Computed values

Formula	Symmetry	Method	Result
Y$_3$Co$_2$Ge$_4$	C2/m	r2SCAN	avg. on-site spring constant k of Y 119 N/m; avg. on-site spring constant k of Co 131 N/m; avg. on-site spring constant k of Ge 127 N/m
CaSnN2	R-3m, no. 166	r2SCAN	avg. on-site spring constant k of Ca 142 N/m; avg. on-site spring constant k of Sn 260 N/m; avg. on-site spring constant k of N 179 N/m
CaLaAsSe	R3m	r²SCAN+rVV10	avg. on-site spring constant k of Ca 70 N/m; avg. on-site spring constant k of La 118 N/m; avg. on-site spring constant k of As 103 N/m; avg. on-site spring constant k of Se 73 N/m
LaNi$_2$AsN	Cmcm	r2SCAN	avg. on-site spring constant k of La 146 N/m; avg. on-site spring constant k of Ni 110 N/m; avg. on-site spring constant k of As 169 N/m; avg. on-site spring constant k of N 124 N/m